First-principles data

compound, space group, theory, result
LiNiFe2F8, P-1, r²SCAN+U, cell volume V (12 atoms) 135.5 Å³
defect chalcopyrite HgIn2Te4, -, revPBE, conventional cell volume (Z = 2) 548.0 Å³
Ca2Sc2AlSe6, "C2/m, monoclinic", DFT (PBEsol), cell volume V 514.0 Å³; number of atoms in the cell 22
ThSbSe2, P-3m1, r²SCAN+rVV10, unit cell volume 273.7 Å³; number of formula units Z 2
LiSrP, "P4/nmm, tetragonal", DFT (PBEsol), volume of the conventional unit cell (6 atoms) 127.8 Å³; volume per atom 21.30 Å³
BaPbF6, R-3, r2SCAN meta-GGA, "unit cell volume (hexagonal axes, 24 atoms) 361.2 Å³"
Zr2CoPtCu2Al2, "P-4m2, tetragonal", r2SCAN meta-GGA, unit cell volume 120.8 Å³; number of formula units Z 1; volume per atom 15.10 Å³
B20 osmium monosilicide, -, r2SCAN meta-GGA, volume of the unit cell (Z = 4) 107.7 Å³; volume per atom 13.46 Å³
La6LuScO2, "Fm-3m, cubic", DFT (PBEsol), unit cell volume 1032 Å³; number of formula units Z 4
AuAg4Sn, C2/m, DFT (PBEsol), volume of the unit cell (12 atoms) 212.1 Å³
LiTlPuCl6, "P-31c, trigonal", r²SCAN+rVV10, unit cell volume 525.6 Å³; number of formula units Z 2; volume per atom 29.20 Å³
quaternary Heusler MnCoNiSn, "F-43m, cubic", r2SCAN meta-GGA, cell volume 220.0 Å³; number of atoms in the cell 16